According to r2SCAN+rVV10, tetragonal Ga2BiTe4 in I4/m has an energy of formation of -0.27 eV per atom. According to PET-OMAD-S (machine-learned potential), AlB4N3P2 in R3m has a lowest optical phonon at the zone centre (negative if imaginary) of 151.3 cm⁻¹. According to DFT-HSE06, cubic FeCaNaH6 in F-43m has a sizes of the largest moments within atomic spheres (Fe) of 0.85 μB. At the r2SCAN+rVV10 level, rhombohedral YLaCl6 in R-3 shows a hole mass (in the ab plane) of 5.4 m_e and a hole mass (along c) of 4.7 m_e. At the r2SCAN+U level, trigonal Ni2CaRb3F9 in P-3m1 shows a calculated least direct gap of 5.41 eV. According to DFT-r2SCAN, cubic Ni4Sr3Ge4 in I-43m has a mean Bader charge (Sr) of 1.32 e, a mean Bader charge (Ni) of -0.33 e and a mean Bader charge (Ge) of -0.66 e. According to DFT-r2SCAN, the (11-20) face of trigonal BiMnCsCl6 in P312 (d_slab = 6.8 Å) has a largest spin moment on one atom of 4.392 μB. At the r2SCAN+rVV10 with HSE06 band edges level, HfSeS on MoTe2 (remark: this method failed a lab check: barrier for holes) shows a hole barrier from the lower sheet into the upper of 0.980 eV. At the DFT-r2SCAN level, trigonal Cr2PdSrO8 in P-3 shows an electrons per atom (filled shells, Pd 4d) of 8.2, a band centre from the valence band top (filled shells, Pd 4d) of -2.50 eV, an electrons per atom (filled shells, Cr 3d) of 3.9, a band centre from the valence band top (filled shells, Cr 3d) of -4.79 eV, an electrons per atom (filled shells, O 2p) of 4.7 and a band centre from the valence band top (filled shells, O 2p) of -3.44 eV. At the DFT-r2SCAN level, tetragonal In2Au2Ag in P4/mbm shows an energy of formation of -0.12 eV per atom. According to DFT-r2SCAN, monoclinic Ag2Mg3Ba in C2/m has a mean Bader basin volume (Ba) of 31.9 Å³, a mean Bader basin volume (Mg) of 11.7 Å³ and a mean Bader basin volume (Ag) of 45.9 Å³. According to r2SCAN+U, orthorhombic NiEuB3O7 in Cmme has a calculated band gap of 0.00 eV. According to r2SCAN + SOC, holes in Ti3O3N2 in Cm has a Seebeck coefficient at 300 K (doping 1e+18 per cm³) of 653 μV/K, a Seebeck coefficient at 300 K (doping 1e+19 per cm³) of 455 μV/K, a Seebeck coefficient at 300 K (doping 1e+20 per cm³) of 266 μV/K and a Seebeck coefficient at 300 K (doping 1e+21 per cm³) of 111 μV/K. According to DFT-r2SCAN, monoclinic RuCo2Zr8 in C2/m has an elastic constant (C44) of 47.6 GPa, an elastic constant (C55) of 27.8 GPa, an elastic constant (C66) of 52.6 GPa, an elastic constant (C15) of -5.2 GPa, an elastic constant (C25) of -1.2 GPa and an elastic constant (C35) of -9.0 GPa. According to r2SCAN+rVV10, trigonal AlLa2SiBr2 in P3m1 has an energy of formation of -1.45 eV per atom. At the r2SCAN + SOC level, orthorhombic CuBSeS in I212121 shows a undoped Seebeck coefficient with scattering by density of states (900 K) of -909 μV/K. According to r2SCANh, YMoO3 in Pnma has a calculated least direct gap of 2.53 eV and a density of 6.38 g/cm³. According to r2SCAN+rVV10, the (101) face of tetragonal ZrHoSb in I4/mmm (top layer half a plane of Ho, then Zr) has a work function of 3.34 eV. At the DFT-PBEsol level, Nb6Pd3Au in Amm2 shows a lowest optical phonon at the zone centre (negative if imaginary) of 46.91 cm⁻¹. According to DFT-r2SCAN, rhombohedral TcSc6O12 in R-3 has an energy above hull of 14 meV/atom, a cohesive energy of 6.74 eV/atom and a density of 4.34 g/cm³. According to r2SCAN with HSE06 band edges, a vacant In site (VIn) in orthorhombic ordered In0.5Al0.5N in Pmc21 (in equilibrium with the host's decomposition products) has a formation energy with Fermi level in mid gap of 5.99 eV. At the DFT-r2SCAN level, monoclinic Ir10WTa in C2/m shows a density of states within about 0.4 eV of the Fermi level of 0.593 states/eV per atom. At the DFT-r2SCAN level, tetragonal PtRh2Ni in P4/mmm shows a states at the Fermi level per eV per atom of its element (Ni 3d) of 0.94, a states at the Fermi level per eV per atom of its element (Rh 4d) of 1.10 and a states at the Fermi level per eV per atom of its element (Pt 5d) of 0.68. At the DFT-r2SCAN level, monoclinic Mn4Mg3S8 in C2/m shows a bulk modulus of 71 GPa. At the r2SCAN+rVV10 level, La4RhPS2 in P2/m shows a colour CIELAB (L*) of 64, a colour CIELAB (a*) of 2, a colour CIELAB (b*) of -3 and a colour CIELAB (C*) of 4. At the DFT-r2SCAN level, orthorhombic ordered Mg0.4Zn0.6 in Fdd2 shows an energy of formation of -0.06 eV per atom. At the DFT-PBEsol level, tetragonal Co2PdFe2Mn in P4mm (remark: doubtful: it relaxed to a cell whose proportions differ from the given one's by over 8%) shows a lowest optical phonon at the zone centre (negative if imaginary) of 98.90 cm⁻¹. At the DFT-r2SCAN level, tetragonal Ni2ScGe2Si in I4/mmm shows a field gradient Vzz (Sc) of 0.64 ×10²¹ V/m², a field gradient's asymmetry (Sc) of 0.00, a quadrupole coupling size (Sc) of 3.38 MHz, a highest NQR line (Sc) of 0.724 MHz, a field gradient Vzz (Ge) of 10.7 ×10²¹ V/m² and a field gradient's asymmetry (Ge) of 0.09. According to HSE06 with spin-orbit coupling, rhombohedral Pb3As2S8 in R-3c has a calculated band gap of 2.17 eV. At the DFT-r2SCAN level, BaAu(SeO3)2 in C2/c shows a mean electron mass of 4.60 electron masses. According to r2SCAN+rVV10, tetragonal Bi2SnBa7O2 in I4/mmm has a bulk modulus of 38 GPa. At the r2SCAN+U level, trigonal CrMnLaO6 in P-31c shows a shear modulus of 54.2 GPa, a Young's modulus of 146 GPa, a Poisson ratio of 0.34, a density of 5.17 g/cm³, a hydrostatic bulk modulus of 150 GPa and a universal anisotropy index of 1.8.